| crystal | symmetry | system | theory | result |
|---|---|---|---|---|
| Sc₂(SeO₃)₂(SeO₄) | P2₁/c | point defect Hᵢ, in equilibrium with the phases into which the crystal would decompose | r²SCAN with HSE06 band edges | defect formation energy ΔHD,q (q = +1, EF = EV) -1.59 eV; defect formation energy ΔHD,q (q = 0, EF = EV) 2.13 eV; defect formation energy ΔHD,q (q = -1, EF = EV) 4.64 eV |
| C₂₆H₁₆CuN₄O₄ | P1̄ | - | r²SCAN+rVV10 | E_above_hull 253 meV atom⁻¹; cohesive energy (E_coh) 5.43 eV/atom; ρ 1.62 g/cc |
| rhombohedral Fe₂(SO₄)₃ | - | (011̄2) surface, top layer a half layer of O, then O, from the bulk band edges | r²SCAN+U | surface IP 9.11 eV |
| TaNb3Ni2 | Fmm2 | (110) surface, no spin | DFT-r2SCAN | surface energy σ 2.67 J m-2 |
| BaGaAsO | P63mc | holes | HSE06 + spin-orbit coupling | Seebeck coefficient at 300 K and a carrier concentration of 1e+18 cm⁻³ 391 uV/K; Seebeck coefficient at 300 K and a carrier concentration of 1e+19 cm⁻³ 207 uV/K; Seebeck coefficient at 300 K and a carrier concentration of 1e+20 cm⁻³ 89 uV/K; Seebeck coefficient at 300 K and a carrier concentration of 1e+21 cm⁻³ 44 uV/K |
| beta-AgI₃O₈ | - | - | DFT-r2SCAN | nearest-neighbour bond length d(I–O) 1.79 angstrom; nearest-neighbour bond length d(Ag–O) 2.41 angstrom |
| monoclinic InNbO₄ (010)/rhombohedral AlF₃ (011̄2) junction | - | - | r²SCAN+rVV10 | interfacial work of separation 0.91 J m-2; smallest cross-interface atomic separation 2.01 angstrom; interface dipole -3.00 eV |
| Ca-Cu-Ga compound Ca₃Cu₅Ga₆ | Pmmn | - | DFT-r2SCAN | calculated band gap Eg 0.00 eV |
| Y₆SbAs₂Se₃ | C2/m | - | r²SCAN+rVV10 | partial DOS of Y 4d states at EF per eV and Y atom 0.56; partial DOS of Sb 5s states at EF per eV and Sb atom 0.005; partial DOS of Sb 5p states at EF per eV and Sb atom 0.12; partial DOS of As 4s states at EF per eV and As atom 0.003; partial DOS of As 4p states at EF per eV and As atom 0.061; partial DOS of Se 4p states at EF per eV and Se atom 0.072 |
| Rh-Cu compound Rh₃Cu | I4/mmm | - | DFT-r2SCAN | G 112 GPa; elastic modulus (E) 291 GPa; Poisson's ratio (μ) 0.31; ρ 11.7 g/cc; bulk modulus −V(∂P/∂V) 249 GPa; universal anisotropy index A^U 0.50 |
| BaMgTe₂O₇ | Ama2 | - | DFT-r2SCAN | mean onsite force constant of the barium atoms 87 N/m; mean onsite force constant of the magnesium atoms 179 N/m; mean onsite force constant of the tellurium atoms 591 N/m; mean onsite force constant of the oxygen atoms 220 N/m |
| Mg₃TeO₆ | R3 | - | DFT-r2SCAN | magnetization M 0.00 μ_B/atom |